According to r2SCAN+rVV10, Bi2ZnSe4 (C2/m) has a volume of 26 Å³/atom.

According to r²SCAN, hexagonal La3RhCu2In3 (P-62m) has a calculated band gap of 0.0 eV.

At the r²SCAN level, trigonal SrCa2O3 (P-3m1) shows an electron density of states mass of 1.3 m_e, an effective density of conduction states at 300 K of 3.7e+19 per cm³, a distance to the next conduction band of 2.04 eV, a hole mass of 1.5 m_e, a hole density of states mass of 2.6 m_e and an effective density of valence states at 300 K of 1e+20 per cm³.

According to r2SCAN with spin–orbit coupling, electrons as charge carriers in cubic Ba6ZrS8 (Fm-3m) has a highest power factor over relaxation time (300 K) of 11 ×10¹⁰ W/(m K² s), a highest power factor over relaxation time (600 K) of 27 ×10¹⁰ W/(m K² s) and a highest power factor over relaxation time (900 K) of 40 ×10¹⁰ W/(m K² s).

At the r²SCAN level, tetragonal La3PdNi2 (P4/mmm) shows a bulk modulus of 70 GPa.

According to r²SCAN, orthorhombic MgNiAl4 (Cmcm) has a states at the Fermi level of 0.30 per eV per atom.

At the r2SCAN+U level, cubic Ra2GdNpO6 (Fm-3m) shows an electrons per atom (filled shells, Gd 5d) of 1.3, a band centre from the valence band top (filled shells, Gd 5d) of -3.77 eV, an electrons per atom (filled shells, Gd 4f) of 7.1, a band centre from the valence band top (filled shells, Gd 4f) of -3.28 eV, an electrons per atom (filled shells, Np 6d) of 1.7 and a band centre from the valence band top (filled shells, Np 6d) of -4.13 eV.

According to r²SCAN, tetragonal Pd9Ga2Sn (P4/mmm) has an electrons per atom (filled shells, Pd 4d) of 9.3, a band centre from the Fermi level (filled shells, Pd 4d) of -2.68 eV, an electrons per atom (filled shells, Ga 4s) of 1.2, a band centre from the Fermi level (filled shells, Ga 4s) of -6.40 eV, an electrons per atom (filled shells, Ga 4p) of 1.9 and a band centre from the Fermi level (filled shells, Ga 4p) of -3.81 eV.